Simulation summary

Task: estimate the HSE06 result for a vacant O site in MgPdPt2O6 (#65) (Wyckoff position 8p at (0.21, 0.37, 0)).
Answer: ε(-/0) − Ev 1.19 eV, Ec − ε(-/0) 0.98 eV, ε(2-/-) − Ev 2.00 eV and Ec − ε(2-/-) 0.16 eV

Q: What does r2SCAN give for Hf2InB (#166)?
A: The EFG tensor eigenvalue Vzz for Hf is 12.2 ×10²¹ V/m², the Hf quadrupolar asymmetry parameter ηQ is 0.00, the magnitude of CQ(Hf) is 992 MHz, the position of the highest-frequency peak in the hafnium NQR spectrum is 212 MHz, the EFG tensor eigenvalue Vzz for In is -28.1 ×10²¹ V/m² and the In quadrupolar asymmetry parameter ηQ is 0.00.

Task: estimate the HSE06 with spin–orbit coupling result for n-type carriers in Sr2PO3N (#62).
Answer: (PF/τ)_max (300 K) 2.8 ×10¹⁰ W/(m K² s) and (PF/τ)_max (600 K) 7.8 ×10¹⁰ W/(m K² s)

Q: What does r2SCAN+rVV10 give for Sr2MnTe3 (#62)?
A: The elastic stiffness C44 is 18.1 GPa, the elastic stiffness C55 is 22.6 GPa and the elastic stiffness C66 is 24.9 GPa.

Q: What does r2SCAN+rVV10 shifted to the HSE06 gap give for C18H33N3O5 (P1)?
A: The direct absorption onset at α = 1 μm⁻¹ is 6.29 eV, the calculated offset of the absorption onset above the band gap is 0.03 eV, the direct absorption onset at α = 10 μm⁻¹ is 6.56 eV, the α_dir(589 nm) is 0.00 per μm and the ideal solar cell efficiency for a 0.5 μm thick absorber with direct absorption only is 0.0 %.

Q: What does r2SCAN+U and HSE06 give for Ba2CoSi2O7 (P-421m) (remark: signs depend on the cell's orientation)?
A: The piezo constant e14 is 0.07 C m⁻² and the piezo constant e36 is -0.08 C m⁻².

Q: What does r2SCAN give for KNaGeO3 (#33)?
A: The ratio of bulk modulus to shear modulus is 1.88, the longitudinal wave speed cL is 4.98 km s⁻¹, the speed of sound (transverse waves) is 2.78 km s⁻¹, the average acoustic velocity is 3.09 km s⁻¹, the Debye temperature (ΘD) is 377 K and the κph,min is 0.98 W/m-K.

Task: estimate the r2SCAN+rVV10 shifted to the HSE06 gap result for RaYCuSe3 (#63).
Answer: na(589 nm) 2.74, refractive index at 589 nm for light polarized along b 2.64 and refractive index along the c axis at 589 nm 2.74